r2SCAN+rVV10 gives PtAs2 (space group Pa-3) a volume of the unit cell of 214.9 Å³ and a number of formula units Z of 4.

r²SCAN predicts that monoclinic Ca2Au2Cu3 (space group C2/m) has a unit cell volume (Z = 2) of 264.0 Å³ and a volume per atom of 18.86 Å³.

MACE-MPA-0 (machine-learned potential) gives Hf4ZnN2S (space group P-6m2) a cell volume V of 120.8 Å³, a number of formula units Z of 1 and a volume per atom of 15.10 Å³.

r²SCAN gives orthorhombic ZrNbAl (space group Pmm2) a volume of the conventional unit cell of 559.5 Å³, a number of formula units Z of 10 and a volume per atom of 18.65 Å³.

HSE03 gives orthorhombic CoSnAl2 (space group Cmcm) a cell volume (Z = 4) of 252.6 Å³ and a volume per atom of 15.79 Å³.

PET-OMat (a learned potential that was trained on PBE), at its own relaxed structure and not DFT's gives cotunnite-type SrH2 (space group Pnma) a volume of the conventional unit cell (12 atoms) of 179.4 Å³.

r²SCAN predicts that monoclinic Ba8Zn7Rh(CO3)8F16 (space group Pm) has a unit cell volume (64 atoms) of 805.1 Å³.

GGA-PBE predicts that B-Nb2O5 (space group C2/c) has a volume of the unit cell of 348.5 Å³ and a number of formula units Z of 4.

LDA predicts that AlAsO4 (space group Cmmm) has a unit cell volume (12 atoms) of 106.4 Å³.

PBE+U predicts that orthorhombic KCaVO4 (space group Cmcm) has a cell volume V of 442.4 Å³ and a number of atoms in the cell of 28.

r²SCAN predicts that SnGe2STe2 (space group P-3m1) has a unit cell volume (6 atoms) of 155.0 Å³.

r²SCAN gives rhombohedral RbScSiO4 (space group R-3) a unit cell volume (hexagonal axes, Z = 6) of 662.3 Å³.

GGA-PBEsol predicts that tetragonal Y3RuAu2 (space group P4/mmm) has a unit cell volume (6 atoms) of 126.8 Å³.

r²SCAN predicts that tetragonal MoPt3Si2 (space group P4/mmm) has a cell volume V (6 atoms) of 86.70 Å³.

GGA-PBEsol predicts that rhombohedral EuPbS2 (space group R-3m) has a unit cell volume (hexagonal axes, Z = 3) of 300.9 Å³.

r²SCAN predicts that trigonal TlHg2Nb3O10 (space group P3m1) has a cell volume V (64 atoms) of 885.8 Å³.

SOGGA11 gives Fe6In5Pb (space group Immm) a conventional cell volume (24 atoms) of 463.1 Å³.

r²SCAN predicts that tetragonal K2PtBr4 (space group P4/mmm) has a volume of the unit cell of 237.8 Å³, a number of formula units Z of 1 and a volume per atom of 33.97 Å³.

MACE-MPA-0 (machine-learned potential) gives tetragonal LuSbS (space group I4/mmm) a cell volume (12 atoms) of 279.4 Å³.

PET-OMat-S+D3(BJ) (machine-learned potential) predicts that SbNS2Cl6 (space group Immm) has a unit-cell volume of 508.6 Å³, a number of formula units Z of 2 and a volume per atom of 25.43 Å³.

MACE-MPA-0 (machine-learned potential) predicts that tetragonal SnGe9 (space group I-4m2) has a unit cell volume of 488.6 Å³ and a number of formula units Z of 2.

PET-OMat-S (machine-learned potential) predicts that monoclinic PtCoAl3 (space group P21/m) has a volume of the unit cell of 150.1 Å³ and a number of atoms in the cell of 10.

r2SCAN+U predicts that monoclinic CdMn15O4F24 (space group Cm) has a conventional cell volume of 1069 Å³ and a number of atoms in the cell of 88.

GGA-PBEsol gives cubic Zn2Al (space group Fm-3m) a cell volume V (12 atoms) of 209.7 Å³.

GGA-PBEsol predicts that CaInBr3 (space group Pnma) has a unit-cell volume (Z = 4) of 631.3 Å³ and a volume per atom of 31.56 Å³.

PET-MAD-S 1.6 (machine-learned potential) gives tetragonal Si4CSn3 (space group P-4m2) a cell volume (Z = 1) of 176.4 Å³ and a volume per atom of 22.05 Å³.

GGA-PBEsol predicts that La2RuAlO6 (space group Fm-3m) (remark: doubtful) has a conventional cell volume of 454.2 Å³ and a number of atoms in the cell of 40.

r²SCAN gives monoclinic La3InHf5Se3S10 (space group C2/m) a cell volume V of 2146 Å³ and a number of atoms in the cell of 88.

r²SCAN gives Li2MgI4 (space group P-1) a unit cell volume (14 atoms) of 428.5 Å³.

HSE gives InNbO4 (space group C2/c) a unit cell volume (Z = 4) of 279.9 Å³.

r²SCAN predicts that cubic TlRuO3 (space group Pm-3m) has a cell volume V (5 atoms) of 60.95 Å³.

GGA-PBEsol predicts that monoclinic LaCuGa (space group C2/m) has a volume of the conventional unit cell of 245.9 Å³ and a number of formula units Z of 4.